Calculated properties

r²SCAN with independent particles and HSE06's gap gives CdGeO3 (C2/c) an Abbe number (νd) of 32.1, a spread of the absorption onset energy E_onset between polarisations of 0.43 eV, an ion-clamped dielectric constant within the independent-particle approximation (IPA) of 3.43, a theoretical maximum solar cell efficiency for a film 500 nm thick of 0.3 % and an α(589 nm) of 0.00 per μm.